Calculated properties

1T-niobium diselenide, +3.6% shear strain between [11-20] and [0001]; GFN1-xTB (tight binding); lowest optical phonon at the zone centre (negative if imaginary) 103.8 cm⁻¹
TiRh4Zn2Ge (No. 123); PET-OMat-S (machine-learned potential); lowest optical phonon at the zone centre (negative if imaginary) 115.3 cm⁻¹
ZnCd2Se3 (No. 156), -3% uniaxial strain along [0001], other dimensions held; DFT (PBEsol); lowest optical phonon at the zone centre (negative if imaginary) 21.14 cm⁻¹
HfZrMoN3 (P-6m2); PET-MAD-S 1.6 (machine-learned potential); lowest optical phonon at the zone centre (negative if imaginary) 71.52 cm⁻¹
TaAgZn2 (No. 99); PET-OMat-S (machine-learned potential); lowest optical phonon at the zone centre (negative if imaginary) 87.88 cm⁻¹
Li2ScBiTe4 (P2/m), on the lattice of Li2YBiTe4; HSE06 hybrid DFT; lowest optical phonon at the zone centre (negative if imaginary) 31.37 cm⁻¹
L10 AuCu, +2% uniaxial strain along [100]; EAM (force field); lowest optical phonon at the zone centre (negative if imaginary) 148.4 cm⁻¹
TaMoN (P4/nmm); r2SCAN meta-GGA; lowest optical phonon at the zone centre (negative if imaginary) 114.0 cm⁻¹
Mo2PtS6 (No. 12); rVV10; lowest optical phonon at the zone centre (negative if imaginary) 88.04 cm⁻¹
ZrMnCoGe (No. 216); HSE06 hybrid DFT; lowest optical phonon at the zone centre (negative if imaginary) 201.5 cm⁻¹
Ni2SiO4 (Fd-3m), +1.5% biaxial strain in the (111) plane; HSE06 hybrid DFT; lowest optical phonon at the zone centre (negative if imaginary) 160.5 cm⁻¹
Ba2MgAs2 (No. 36); MACE-MPA-0 (machine-learned potential); lowest optical phonon at the zone centre (negative if imaginary) 53.13 cm⁻¹
KB2BiO6 (No. 148); SevenNet-l3i5 (machine-learned potential); lowest optical phonon at the zone centre (negative if imaginary) 98.64 cm⁻¹
BaCu2S2 (I41/amd), -3% biaxial strain in the (001) plane; r2SCAN meta-GGA; lowest optical phonon at the zone centre (negative if imaginary) 25.35 cm⁻¹; mean electronic relative permittivity 5.575; long-wavelength refractive index (mean over directions) 2.361
Mg3Hf3NiPd5 (No. 35); r2SCAN meta-GGA; lowest optical phonon at the zone centre (negative if imaginary) 65.44 cm⁻¹
BaCaPd (No. 11); HSE06 hybrid DFT; lowest optical phonon at the zone centre (negative if imaginary) 57.18 cm⁻¹
Pd3PtGeSi3 (No. 99); PET-MAD-S 1.6 (machine-learned potential); lowest optical phonon at the zone centre (negative if imaginary) 18.08 cm⁻¹
CaAgZnSi2 (No. 119), +3% biaxial strain in the (001) plane; DFT-LDA; lowest optical phonon at the zone centre (negative if imaginary) 55.95 cm⁻¹
VSSe (No. 186); r2SCAN+D3(BJ); lowest optical phonon at the zone centre (negative if imaginary) 30.09 cm⁻¹
Pd4PtAg4 (I4/mmm), +2% uniaxial strain along [001], other dimensions held; PET-OMat-S (machine-learned potential); lowest optical phonon at the zone centre (negative if imaginary) 89.73 cm⁻¹
Mg2CdZnO4 (No. 115); r2SCAN meta-GGA; lowest optical phonon at the zone centre (negative if imaginary) 78.93 cm⁻¹; mean electronic relative permittivity 3.695; long-wavelength refractive index (mean over directions) 1.922
ordered Ge0.5Si4.5C (No. 25), +0.8% uniaxial strain along [100]; r2SCAN meta-GGA; lowest optical phonon at the zone centre (negative if imaginary) 89.59 cm⁻¹
AuSnSb2 (No. 65), at 1 GPa; r2SCAN meta-GGA; lowest optical phonon at the zone centre (negative if imaginary) 49.99 cm⁻¹
In3AlP3Sb (No. 160); GFN1-xTB (tight binding); lowest optical phonon at the zone centre (negative if imaginary) -63.40 cm⁻¹